DFT results

AcMgBiAs in I4/mmm by r2SCAN+rVV10, from the optical spectrum → plasma energy of the free electrons 4.16 eV